Computed values

compound, space group, method, result
niobium nitride, P6̄2m, DFT (PBEsol), unit cell volume (6 atoms) 67.50 Å³
Mn3GeC, Pm-3m, r2SCAN meta-GGA, unit cell volume 63.90 Å³; number of formula units Z 1
Cu₄HfMg₂O₈Ti, C2, HSE06 hybrid DFT, cell volume V (32 atoms) 383.7 Å³; volume per atom 11.99 Å³
Ag₂Al₃Mo₂Ni, P4mm, BEEF-vdW, unit cell volume 124.2 Å³; number of formula units Z 1
zinc diphosphide, Pna2₁, BEEF-vdW, conventional cell volume (Z = 4) 244.6 Å³
AuGaSSe, P6̄m2, PBE+D3(BJ), cell volume V (8 atoms) 192.7 Å³
manganese sulfide, Cmc2₁, DFT (PBEsol), cell volume (Z = 4) 154.5 Å³
SSb₂Se₂, C2/m, PET-OMat-S+D3(BJ) (machine-learned potential), unit cell volume 255.9 Å³; number of formula units Z 2